Calculated properties

Calculations on rhombohedral TiCr₃Si₄ (R3) with DFT-PBEsol yield a unit cell volume (hexagonal axes) of 300.4 Å³ and a number of atoms in the cell of 24. Calculations on monoclinic In₄Ir₆Sc₃Zr (Pm) with DFT-r2SCAN yield a unit cell volume (14 atoms) of 260.2 Å³. Calculations on rhombohedral LaOF (R-3m) with SevenNet-0 (machine-learned potential) yield a unit cell volume (hexagonal axes, Z = 6) of 291.1 Å³ and a volume per atom of 16.17 Å³. Calculations on cubic ScN with DFT-PBE yield a unit cell volume of 91.82 Å³ and a number of formula units Z of 4. Calculations on tetragonal SnSc₂O₂ (I4/mmm) with DFT-r2SCAN yield a unit cell volume (Z = 2) of 170.7 Å³. With rVV10, we obtain for monoclinic Mo₄WS₄Se₆ (Cm) a unit cell volume (30 atoms) of 609.0 Å³. With r2SCAN+rVV10, we obtain for orthorhombic SnGe₂Te₂Se (Cmc2₁) a unit cell volume (24 atoms) of 805.9 Å³. Calculations on trigonal In₂Ga₄PSb₅ (P3m1) with DFT-r2SCAN yield a unit cell volume (12 atoms) of 353.4 Å³. With DFT-r2SCAN, we obtain for BeSiN2 (Pna21) a unit cell volume (Z = 8) of 271.4 Å³. Calculations on NaNbO3 (R3c) with DFT-PBE yield a unit cell volume (hexagonal axes) of 370.8 Å³ and a number of atoms in the cell of 30. Calculations on tetragonal NaTlCl₂ (P4/mmm) with DFT-PBE yield a unit cell volume of 103.6 Å³ and a number of formula units Z of 1. Calculations on orthorhombic Cu₂RuTa (Pmmn) with SevenNet-l3i5 (machine-learned potential) yield a unit cell volume of 110.9 Å³ and a number of formula units Z of 2. Calculations on trigonal Al₂TaHf₃C₂ (P3m1) with DFT-r2SCAN yield a unit cell volume (8 atoms) of 126.8 Å³. Calculations on cubic TaAlPb₂O₆ (Fm3̄m) with DFT-r2SCAN yield a unit cell volume of 483.0 Å³ and a number of atoms in the cell of 40. With DFT-PBEsol, we obtain for CsLiZnS2 (I-4m2) a unit cell volume of 222.1 Å³ and a number of formula units Z of 2. Calculations on monoclinic LaIBr (P2₁/m) with r2SCAN+D3(BJ)-ATM yield a unit cell volume of 224.1 Å³ and a number of formula units Z of 2. Calculations on rhombohedral Al₂ZrHf (R3m) with DFT-r2SCAN yield a unit cell volume (hexagonal axes, 60 atoms) of 1129 Å³. With DFT-r2SCAN, we obtain for orthorhombic HfDy₂S₅ (Pnma) a unit cell volume of 644.2 Å³ and a number of atoms in the cell of 32. With DFT-r2SCAN, we obtain for hexagonal AlNiTh (P6̄2m) a unit cell volume of 173.8 Å³ and a number of atoms in the cell of 9. Calculations on tetragonal CuAu₂SbS₄ (I4̄2m) with DFT-PBEsol yield a unit cell volume of 345.4 Å³, a number of atoms in the cell of 16 and a volume per atom of 21.59 Å³. Calculations on TlNiIO6 (P312) with DFT-r2SCAN yield a unit cell volume of 108.9 Å³ and a number of formula units Z of 1. Calculations on cubic Ag₃Pt (Pm3̄m) with PW91 yield a unit cell volume (4 atoms) of 68.36 Å³. Calculations on Li2S (P-62m) with DFT-r2SCAN yield a unit cell volume (9 atoms) of 128.4 Å³. With r2SCAN+rVV10, we obtain for tetragonal FeNaSb (P4/nmm) a unit cell volume of 133.6 Å³ and a number of atoms in the cell of 6.